niningerite (MgS)
functional: PBEsol
C44: 54.44 GPa
ν_VRH: 0.217
longitudinal wave speed cL in a polycrystal: 7.523 km s⁻¹
transverse wave speed cT in a polycrystalline solid: 4.524 km s⁻¹
elastic Debye temperature θD: 575.4 K